Calculated properties

Within DFT (r2SCAN), LaNi2AsP (P4/nmm) is found to have an ε$_2$^inter(3 eV) of 10 and an ε$_2$^inter(5 eV) of 8.3.
Within DFT (r2SCAN), Ir$_4$YZn$_8$ (I4/mmm, No. 139) is found to have an ε$_2$^inter(0.5 eV) of 113, an ε$_2$^inter(0.75 eV) of 39, an ε$_2$^inter(1 eV) of 22, an ε$_2$^inter(1.25 eV) of 16, an ε$_2$^inter(1.5 eV) of 12 and an ε$_2$^inter(2 eV) of 7.4.
CaGaOSc$_2$ (P4/mmm, No. 123) was studied in DFT (r2SCAN), where its ε$_2$^inter(3 eV) equals 11 and its ε$_2$^inter(5 eV) equals 4.3.
CaMg2PtAl3Ge2 (Amm2) was studied in DFT (r2SCAN), where its ε$_2$^inter(0.5 eV) equals 15, its ε$_2$^inter(0.75 eV) equals 15, its ε$_2$^inter(1 eV) equals 12, its ε$_2$^inter(1.25 eV) equals 15, its ε$_2$^inter(1.5 eV) equals 19 and its ε$_2$^inter(2 eV) equals 26.
Within DFT (r2SCAN), Ba2MgAg2 (P4/mbm) is found to have an ε$_2$^inter(3 eV) of 5.8 and an ε$_2$^inter(5 eV) of 2.6.
Within DFT (r2SCAN), Ag5ZnAl6 (Cmmm) is found to have an ε$_2$^inter(3 eV) of 11 and an ε$_2$^inter(5 eV) of 2.6.
AlCu$_2$GaLa (P4/nmm, No. 129) was studied in DFT (r2SCAN), where its ε$_2$^inter(3 eV) equals 7.5 and its ε$_2$^inter(5 eV) equals 8.3.
Within DFT (r2SCAN), Au$_2$Sn$_3$Sr (C2/m, No. 12) is found to have an ε$_2$^inter(0.5 eV) of 62, an ε$_2$^inter(0.75 eV) of 46, an ε$_2$^inter(1 eV) of 34, an ε$_2$^inter(1.25 eV) of 29, an ε$_2$^inter(1.5 eV) of 24 and an ε$_2$^inter(2 eV) of 19.
NiPdPt$_4$ (P4/mmm, No. 123) was studied in DFT (r2SCAN), where its ε$_2$^inter(0.5 eV) equals 131, its ε$_2$^inter(0.75 eV) equals 65, its ε$_2$^inter(1 eV) equals 44, its ε$_2$^inter(1.25 eV) equals 35, its ε$_2$^inter(1.5 eV) equals 30 and its ε$_2$^inter(2 eV) equals 20.
HfSiZr (Ima2, No. 46) was studied in DFT (r2SCAN), where its ε$_2$^inter(0.5 eV) equals 45, its ε$_2$^inter(0.75 eV) equals 33, its ε$_2$^inter(1 eV) equals 28, its ε$_2$^inter(1.25 eV) equals 25, its ε$_2$^inter(1.5 eV) equals 23 and its ε$_2$^inter(2 eV) equals 19.
Within DFT (r2SCAN), NbAs (P-6m2) is found to have an ε$_2$^inter(3 eV) of 20 and an ε$_2$^inter(5 eV) of 13.
Ba$_2$O$_2$Sb$_3$Sr$_4$ (I4/mmm, No. 139) was studied in r²SCAN+rVV10, where its ε$_2$^inter(3 eV) equals 5.7 and its ε$_2$^inter(5 eV) equals 9.1.